First-principles data

- Na2Cu2SnS4 (C2/m): HSE06 calculated smallest valence-to-conduction band separation at the same k-point 0.48 eV, calculated band gap in the presence of spin-orbit coupling 0.48 eV, calculated Eg^dir (with SOC) 0.48 eV
- LaCoH6 (R-3m): HSE06 calculated Eg^dir 3.436 eV
- Cu2SiS3 (Imm2): r²SCAN shifted to the HSE06 gap n (E ∥ a, λ = 589 nm) 2.95, refractive index n along [010] at λ = 589 nm 2.94, c-axis refractive index at 589 nm 3.24
- Fe2CoPt5 (Pbam): r2SCAN asymmetry parameter of the electric field gradient at Fe 0.96, cobalt electric field gradient (Vzz) -3.09 ×10²¹ V/m², asymmetry parameter of the electric field gradient at Co 0.19, absolute value of eQV_zz/h at the cobalt nucleus 31.4 MHz, highest Co NQR frequency 6.70 MHz
- Ru2FeSn (Fm-3m): r2SCAN volumetric mass density 10.58 g/cm^3, E_compound − E_competing phases -41 meV per atom, cohesive energy per atom 5.23 eV per atom, N(EF) 0.47 per eV per atom
- ordered Sr0.5Ca0.5O2 (C2): r2SCAN magnetization M 0.00 μ_B/atom
- Zr2Ag (P4/nmm): r2SCAN real part of the relative permittivity at 633 nm 1.1, imaginary part of the relative permittivity at 633 nm 18
- Ag2AlFeCl6I2 (P1), 2/2 superlattice: PBEsol ΔHf -0.84 eV per atom